With r2SCAN, we obtain for AlGaCa₂O₅ (Ima2, No. 46) (600 K) an a-axis lattice thermal conductivity of a single 100 nm grain of 2.7 W m-1 K-1, a single-grain lattice thermal conductivity κ_l (b axis, 100 nm grain) of 2.7 W m-1 K-1 and a c-axis κ_ph within one 100 nm crystallite of 2.8 W m-1 K-1.

With r2SCAN+rVV10, we obtain for Al₂MgSe₄ (I-42m, No. 121) (300 K) an a-axis lattice thermal conductivity of a single 100 nm grain of 8.6 W m-1 K-1, a single-grain lattice thermal conductivity κ_l (b axis, 100 nm grain) of 8.6 W m-1 K-1 and a c-axis κ_ph within one 100 nm crystallite of 3.2 W m-1 K-1.

With r2SCAN, we obtain for Al₂H₃P₃O₉ (P6₃/m, No. 176) (300 K) an a-axis lattice thermal conductivity of a single 100 nm grain of 1.8 W m-1 K-1, a single-grain lattice thermal conductivity κ_l (b axis, 100 nm grain) of 1.8 W m-1 K-1 and a c-axis κ_ph within one 100 nm crystallite of 8.5 W m-1 K-1.

Calculations on Mn2Os(CN)6 (P-31m) (at 300 K) with r2SCAN yield an a-axis lattice thermal conductivity of a single 100 nm grain of 1.9 W m-1 K-1 and a single-grain lattice thermal conductivity κ_l (b axis, 100 nm grain) of 1.9 W m-1 K-1.